Calculated properties

Crystal; Space group; Case; Functional; Remark; Result
Hg2Zn4S5Se; R3m; -; TASK; -; computed bandgap energy 1.64 eV
strontium nickelate; P63mc, #186; (11-20)-plane biaxial strain: -1.5%; GGA-PBEsol; doubtful; electron effective mass 1.35 mₑ
V5W4Mn; P4/mmm, #123; -; r²SCAN; -; "bare plasma frequency ωpl 5.67 eV; root mean square (RMS) electron velocity on the Fermi surface 5.15 ×10⁵ m/s; bulk resistivity × electron mean free path 8.72 ×10⁻¹⁶ Ω m²; lowest free-carrier plasma energy 4.20 eV; ħω_p (max) 6.28 eV; ρλ product along the best axis 7.04 ×10⁻¹⁶ Ω m²"
tetragonal CoGa3(001) with a cubic Cr(100) overlayer; -; -; r2SCAN+rVV10; -; "work of separation (WoS) 3.21 J/m²; d_min (film–substrate) 2.45 angstrom; work function difference (Cr minus CoGa3) -0.308 eV"
C14H12CuN2O10; P-1, #2; -; r2SCAN+rVV10; -; "number of 2p electrons per nitrogen atom in filled states 3.4; band center ε_2p − E_VBM of occupied N states -5.20 eV; number of 1s electrons per hydrogen atom in filled states 0.5; band center ε_1s − E_VBM of occupied H states -6.78 eV; number of 3d electrons per copper atom in filled states 9.2; band center ε_3d − E_VBM of occupied Cu states -1.98 eV"
La5CuGa4; P4/mmm, #123; -; r²SCAN; -; "position of the reflectivity dip 610 nm; reflectivity at the dip 61 %"
CoGaCrO4; P4122, #91; -; r2SCAN+U; -; "number of 3d electrons per chromium atom in filled states 4.1; band center ε_3d − E_VBM of occupied Cr states -2.36 eV; number of 2p electrons per oxygen atom in filled states 5.1; band center ε_2p − E_VBM of occupied O states -3.74 eV"
SrNbP; P4/nmm, #129; -; r2SCAN+rVV10; -; "L* 68; a* (CIELAB colour) 0.00; CIELAB yellow-blue coordinate b* -1; C* 2"
ZnCd3TeSe3; R3m; -; GGA-PBEsol; -; lowest optical phonon frequency at Γ (imaginary shown as negative) 33.37 1/cm
ZnGa2SiAs4; I-42m, #121; Al-on-Si substitution (AlSi), at the chemical potential limit most favorable to the defect; r2SCAN with HSE06 band edges; -; defect formation enthalpy with the Fermi energy at midgap -0.23 eV
Cu2MgSiTe4; I-42m, #121; P-on-Si substitution (PSi); r2SCAN+rVV10 with HSE06 band edges; -; "zero-phonon line for electron capture in charge state +1 0.90 eV; reorganisation energy λ for electron capture by a centre of charge +1 0.13 eV; avg. phonon energy (e⁻ capture at q = +1) 19 meV; lower bound on the electron–phonon coupling strength (Huang–Rhys S) for electron capture at defect charge +1 6.8; classical barrier for nonradiative electron capture in the +1 charge state 1.15 eV; PL peak position for radiative electron capture by the +1 charge state 0.77 eV"
YAu2Zn; R-3m; -; r²SCAN; -; "mean Bader atomic volume of yttrium 14.7 Å^3; mean Bader atomic volume of gold 25.2 Å^3; mean Bader atomic volume of zinc 14.5 Å^3"
HfO2; Pca21; La on Hf's site next to Si on Hf's site; HSE; "the host may rearrange around La_Hf–Si_Hf(+2); shallow levels aren't counted"; highest stable q 2 e
Na2IrTeO6; R3, #146; -; r²SCAN; -; average spin moment ms per Ir site including the moments it induces 0.99 μ_B
LaYPdCu; Amm2; -; r²SCAN; metallic, and in good metals electrons carry most of the heat; "electron thermal conductivity ke at room temperature (WF law) 19 W/(m K); K/G 3.45; longitudinal wave velocity 3.69 km/s; shear sound velocity 1.69 km/s; mean sound velocity vm 1.90 km/s; Debye temperature (ΘD) 197 K; lower limit of lattice thermal conductivity 0.48 W/(m K)"
TaMn; Pm-3m, #221; -; GGA-PBEsol; -; computed bandgap energy 0.00 eV